Simulation summary

1. ErZnAl (No. 194), (10-13) facet: DFT (r2SCAN) work function 3.62 eV
2. C11b Zr2Pd, (001) facet: DFT (r2SCAN) work function 4.27 eV
3. Au7In6Sb2 (No. 164), (0001) facet, 18.7 Å thick layer: SOGGA work function 3.89 eV
4. IrRh2Pt (No. 123), (110) facet, 9.6 Å thick layer: DFT (r2SCAN) work function 5.36 eV
5. MoPtPd, (110) film, ≈11-Å-thick layer with the outermost Pd substituted by Ni, indices in the ordered crystal's lattice basis: hybrid DFT (HSE06) work function 5.10 eV
6. Co3SnB (No. 221), (110) facet, terminated by a half layer of Co over CoSnB: DFT (r2SCAN) work function 4.24 eV
7. Zr2Se (P63/mmc), (0001) surface: DFT (r2SCAN) work function 4.85 eV
8. WNi3Zn2 (No. 123), (110) facet, 5.6 Å thick layer: HSE12s work function 4.36 eV
9. Zr2PdSi2 (No. 71), (100) facet, 7.6 Å thick layer: HISS work function 3.72 eV
10. La2Rh2Cd (No. 127), (211) facet: DFT (LDA) work function 3.41 eV
11. ZnSbN (Cm), (001) surface, ending in Sb over Zn, Zn, Sb and N: r2SCAN+rVV10 work function 4.72 eV
12. ZrCuGe2 (P4/nmm), (001) surface, ending in Zr over Ge: DFT (r2SCAN) work function 3.15 eV
13. SrCo2Ge2 (No. 139), (001) facet, terminated by a half layer of Sr over Ge: DFT (r2SCAN) work function 1.64 eV
14. GdGaSn2 (No. 63), (001) facet: DFT (r2SCAN) work function 4.00 eV
15. B2 MgAg, (210) facet: DFT (r2SCAN) work function 3.86 eV
16. Nb3Al2C (No. 213), (111) facet, terminated by 3 Al over 3 Nb: DFT (r2SCAN) work function 4.40 eV
17. Pd7Au3 (No. 12), (100) facet: DFT (r2SCAN) work function 5.03 eV
18. Zr6ZnGa (Pm-3), (210) surface: DFT (r2SCAN) work function 3.71 eV
19. BiSc2O2 (I4/mmm), (102) surface: DFT (r2SCAN) work function 3.62 eV
20. MnIr2 (Cmmm), (311) surface: DFT (r2SCAN) work function 5.11 eV
21. BaGaSnSb3 (No. 11), (010) facet, 6.7 Å thick layer: DFT (r2SCAN) work function 4.12 eV
22. YZrRu (No. 62), (010) facet: DFT-PBEsol work function 3.54 eV
23. RhNiP (No. 129), (100) facet, 6.9 Å thick layer: DFT (r2SCAN) work function 4.87 eV
24. KMo3Se3 (P63/m), (10-10) surface: DFT (r2SCAN) work function 3.14 eV